Calculated properties

According to r²SCAN, AlZn5 [P4/mmm] has a Re εr at 633 nm wavelength of -33 and an imaginary part of the dielectric function at 633 nm of 7.7. According to LDA, As2SSe2 [C2/m] (at 2 GPa) (remark: doubtful) has an absorption edge at α = 10 μm⁻¹ of 1.021 eV and an extinction coefficient at 589 nm of 2.525. At the r²SCAN level, Hf2ScGe2 [P4/mbm] shows a V/N of 19.0 Å^3/atom. At the r2SCAN+rVV10 level, C3H4KN7O [P21] shows an average QTAIM charge of K of 0.87 e, an average QTAIM charge of C of 1.06 e, an average QTAIM charge of O of -1.27 e, an average QTAIM charge of N of -0.68 e and an average QTAIM charge of H of 0.49 e. According to r²SCAN, CuZr2Ge4 [Cmcm] has a Re εr at 633 nm wavelength of 3.6 and an imaginary part of the dielectric function at 633 nm of 27. At the r2SCAN+rVV10 level, K2Rb2OI2 [I4/mmm] shows a Rb 4p electron count per atom (filled states) of 6.0, a Rb 4p-band center vs. VBM (occupied states) of -11.74 eV, a K 3p electron count per atom (filled states) of 6.0, a K 3p-band center vs. VBM (occupied states) of -13.88 eV, an O 2p electron count per atom (filled states) of 5.4 and an O 2p-band center vs. VBM (occupied states) of -0.37 eV. At the HSE06 level, Pu2TeI2 [R-3m] shows a calculated bandgap Eg for a single spin orientation of 3.14 eV. At the r²SCAN level, InRhCa3 [Fmmm] (remark: metallic, and in good metals electrons carry most of the heat) shows a Pugh's ratio B/G of 3.45, a speed of sound (longitudinal) of 3.65 km s⁻¹, a transverse sound velocity of 1.67 km s⁻¹, an average sound speed v_avg of 1.88 km s⁻¹, a Debye characteristic temperature of 187 K and a minimum lattice thermal conductivity of 0.43 W m-1 K-1. According to r²SCAN, Ga2Ca3Si2 [Immm] has a shear modulus μ of 41.9 GPa, a Young's modulus of elasticity of 100 GPa, a Poisson ratio (ν) of 0.20, a volumetric mass density of 3.18 g/cc, a K of 54.4 GPa and a universal elastic anisotropy index of 0.27. At the r2SCAN + spin-orbit coupling level, electrons in Ca2PdF6 [Cmce] (remark: The electrons are so heavy that they may hop rather than move in bands, which the calculation assumes) shows a Seebeck coefficient S at room temperature and doping concentration 1e+18 cm⁻³ of -827 uV/K, a Seebeck coefficient S at room temperature and doping concentration 1e+19 cm⁻³ of -628 uV/K, a Seebeck coefficient S at room temperature and doping concentration 1e+20 cm⁻³ of -430 uV/K and a Seebeck coefficient S at room temperature and doping concentration 1e+21 cm⁻³ of -228 uV/K. At the r2SCAN+rVV10 level, CoSbSe3 [Pnma] shows a Se 4p-band center vs. VBM (occupied states) of -3.49 eV. At the r2SCAN+rVV10 level, MgO(100) [Fm-3m]/BaMgF4(010) [Cmc21], fit 2 shows a work of separation W_sep of 0.403 J m-2, a d_min (film–substrate) of 2.19 Å and a dipole potential step across the interface of 0.169 eV. At the r²SCAN level, PaTlTeO6 [P-31c] shows an energy above the convex hull of 110 meV atom⁻¹, a cohesion energy of 5.09 eV/atom, a volumetric mass density of 6.65 g/cc and a ΔEf with SOC of -1.991 eV/atom. According to LDA, substitutional Zr on the Y site in InYGeS4 [P21] (1 in 4) (remark: doubtful: the moment doesn't fit the electron count, so bands are partly filled on this k-mesh) has a total magnetization of the cell of 0.735 Bohr magnetons and a largest local magnetic moment (spin contribution) of 0.264 Bohr magnetons. At the r²SCAN level, ScAuGeS3 [Cmcm] shows an electron DOS effective mass of 1.3 m_0, a CB effective density of states at room temperature of 3.7e+19 cm^-3, an energy separation between the two lowest conduction bands of 0.00 eV, an effective mass of holes of 0.36 m_0, a mh* (DOS) of 0.48 m_0 and a NV (300 K) of 8.2e+18 cm^-3. According to r²SCAN, Hf2KSb2O [P4/mbm] has a shear modulus μ of 13 GPa and a Young's modulus of elasticity of 35 GPa.